DFT results

With PBEsol+U, we obtain for Yb₂Ru₂O₇ pyrochlore a frequency of the strongest IR mode of 588 cm⁻¹, a maximum IR mode intensity of 5070 km/mol, a sum of IR intensities of 10875 km/mol and an ω_LO,max of 694 cm⁻¹.
With DFT (r2SCAN), we obtain for orthorhombic CoPt₄Cu₂ (Cmmm, #65) a density of 16.6 g/cm³.
Calculations on monoclinic Mg₂IrTcO₆ (Pc, #7) with DFT (r2SCAN) yield a shear modulus of elasticity of 79 GPa and a Young's modulus of 210 GPa.
Calculations on hexagonal Ca₅Ir₃O₁₂ (P6̄2m, #189) with DFT (r2SCAN) yield a density of 6.57 g/cm³, an energy above the convex hull of competing phases of -27 meV atom⁻¹, a cohesive energy of the solid of 5.45 eV per atom and an electronic DOS g(E_F) of 0.15 per eV per atom.
With DFT (r2SCAN), we obtain for CaTlO6Cl (P312) a lowest zone-centre optic mode frequency (negative when imaginary) of -50.93 cm⁻¹, a mean electronic dielectric constant ε_∞ of 4.038 and a directionally averaged long-wavelength refractive index of 2.010.
With r²SCAN with HSE06 band edges, we obtain for an oxygen vacancy defect in rhombohedral Ga₃O₃(PO₄) (R3m, #160) (site 9b at 0.23 0.77 0.2, in the growth that favours it most) (remark: further charges may be stable) a ΔE_f(q = +2) with the Fermi energy at the VBM of -5.13 eV and a ΔE_f(q = 0) with the Fermi energy at the VBM of 1.11 eV.
Calculations on Y2MgSnO6 (R3) with DFT (r2SCAN) yield a Pugh's ratio B/G of 1.89, a speed of sound (longitudinal) of 6.38 km/s, a v_t of 3.56 km/s, an average speed of sound of 3.96 km/s, a Debye temperature of 508 K and a minimum lattice thermal conductivity of 1.4 W/(m·K).
Calculations on monoclinic Ce₄RhBr₅ (C2/m, #12) with r²SCAN+U yield a saturation magnetization of 0.016 T and a spin polarization of the density of states at the Fermi level of 42 %.
Calculations on orthorhombic Ti₂NbAl₃ (Cmmm, #65) with r²SCAN+SOC yield a mean atomic volume of 16.2 Å³/atom.
With HSE06+BSE, we obtain for BaBe2ZnB2O6F2 (P-3) a binding energy E_bind of the lowest momentum-direct exciton of 1.469 eV and a refractive index at 589 nm including excitonic effects of 1.723.
With r²SCAN+rVV10 with HSE06 band edges, we obtain for the trigonal SrZn₂P₂(101̄1)/tetragonal Ba₂ZnN₂(001) interface, lattice match 2 a valence-band edge of SrZn₂P₂ above that of Ba₂ZnN₂ of 0.424 eV and a conduction-band edge of SrZn₂P₂ above that of Ba₂ZnN₂ of 0.686 eV.
Calculations on Gd substituting for Tb in Ba2TbSbO6 (Fm-3m) (1 in 4) with TASK yield a total magnetic moment per cell of 25 μB and a maximum site-projected spin moment of 6.725 μB.
Calculations on the orthorhombic KLiO (100) surface (Cmce, #64) with band alignment in G0W0 (on r²SCAN's bands) yield a G0W0 ionization potential of the most stable surface of 3.47 eV and a surface G0W0 electron affinity of -1.87 eV.
With DFT (r2SCAN), we obtain for Na3Ga(HPO4)(PO4)(OH) (C2/m) a vibrational Helmholtz energy A_vib at 50 K of 108 meV atom⁻¹, a vibrational Helmholtz energy A_vib at 100 K of 106 meV atom⁻¹, a vibrational Helmholtz energy A_vib at 200 K of 98 meV atom⁻¹, a vibrational Helmholtz energy A_vib at 298 K of 83 meV atom⁻¹, a vibrational Helmholtz energy A_vib at 600 K of 7 meV atom⁻¹ and a vibrational Helmholtz energy A_vib at 1000 K of -143 meV atom⁻¹.
With r²SCAN+rVV10, we obtain for trigonal NaLiZnS₂ (P3m1, #156) a mean atomic volume of 17.9 Å³/atom.
With DFT (r2SCAN), we obtain for Lu2HfIr3 (P4/mmm) a free-carrier plasma energy without interband screening of 4.78 eV, a lowest bare plasma energy over all polarisations of 3.44 eV, an energy of the lowest-lying plasmon of 13.81 eV, a plasmonic quality factor −ε_1/ε_2 at 633 nm of 0.40, a solar absorptance at zero transmittance of 41 % and a T_lum (film thickness 10 nm) of 38 %.